Calculated properties

compound, symmetry, theory, remark, result
ordered Ni2In0.5Ga2.5, Cm, GGA-PBEsol, -, cell volume V 282.5 Å³; number of atoms in the cell 20
Au5Bi2Sb2, C2/m, r2SCAN+rVV10, -, cell volume V 437.4 Å³; number of atoms in the cell 18
Pb7Nb10, P-31m, TM, -, cell volume V (17 atoms) 351.9 Å³
Fe5USi3, P4/mmm, PET-OMat-S (machine-learned potential), -, cell volume V (9 atoms) 115.9 Å³; volume per atom 12.87 Å³
RbCuS, Pnma, r2SCAN+rVV10, -, cell volume V (12 atoms) 381.4 Å³
MnBiSe2Br, C2/m, r2SCAN+rVV10, -, cell volume V (Z = 4) 512.6 Å³
HoAu2Zn9, I41/amd, r²SCAN, -, cell volume V (Z = 4) 766.6 Å³
Al2CdTi, P4/mmm, r²SCAN, -, cell volume V 67.12 Å³; number of atoms in the cell 4
CuGa2, Fm-3m, PET-OMat-S (machine-learned potential), -, cell volume V (12 atoms) 198.1 Å³; volume per atom 16.51 Å³
ZrNb2Mo3, P4/mmm, r2SCAN+SOC, -, cell volume V 103.7 Å³; number of formula units Z 1
joegoldsteinite (Cr2MnS4), -, RPBE, -, cell volume V 1061 Å³; number of atoms in the cell 56; volume per atom 18.94 Å³
MoB, I41/amd, r²SCAN, -, cell volume V 164.7 Å³; number of formula units Z 8; volume per atom 10.29 Å³
AuAg5Pd2Hf4, I4mm, GGA-PBEsol, -, cell volume V (24 atoms) 419.1 Å³
Mo3NbC2N2, P3m1, r²SCAN, -, cell volume V (8 atoms) 83.45 Å³
Zr12CsSi12Te7Se5I, Amm2, r2SCAN+rVV10, -, cell volume V 1698 Å³; number of atoms in the cell 76; volume per atom 22.34 Å³
Co2MoTi3, Fmm2, r²SCAN, -, cell volume V (Z = 4) 340.4 Å³
K3SbSe3, R3c, r²SCAN, -, cell volume V (hexagonal axes) 1411 Å³; number of atoms in the cell 42; volume per atom 33.59 Å³
Tl2BH4Br, R3m, r2SCAN+rVV10, -, "cell volume V (hexagonal axes, Z = 3) 440.9 Å³"
CaSi2Sb, P21, r²SCAN, -, cell volume V (Z = 4) 411.2 Å³
Al2MgO4 spinel, -, SCAN, -, cell volume V 524.2 Å³; number of formula units Z 8; volume per atom 9.360 Å³
Ti16Lu15PbO56, Cm, r²SCAN, -, cell volume V 4069 Å³; number of formula units Z 4
HgMn2Te3, I-4m2, PET-OMat-S (machine-learned potential), not the ground state, cell volume V (12 atoms) 402.4 Å³; volume per atom 33.53 Å³
wurtzite ZnS, P6_3mc, LAK, -, cell volume V 81.48 Å³; number of formula units Z 2
Fe2RuBi3O9, C2/m, GGA-PBEsol, doubtful, cell volume V 351.9 Å³; number of atoms in the cell 30